Computed values

Q: What does r2SCAN give for RuRhBa2O6 (#12)?
A: The theoretical least direct gap is 0.44 eV.

Q: What does r2SCAN give for Sn4Zn (#139)?
A: The shear modulus is 9.6 GPa, the Young's modulus is 27.0 GPa, the Poisson ratio is 0.41, the density is 6.76 g/cm³, the hydrostatic bulk modulus is 52.5 GPa and the universal anisotropy index is 5.4.

Task: estimate the r2SCAN+U result for NiAgF6 (#14).
Answer: rms displacement along one axis at 298 K (Ag) 0.078 Å, rms displacement along one axis at 298 K (Ni) 0.077 Å and rms displacement along one axis at 298 K (F) 0.112 Å

Task: estimate the r2SCAN+rVV10 result for C11H10N2O (#9).
Answer: mean electron mass 14.00 m_e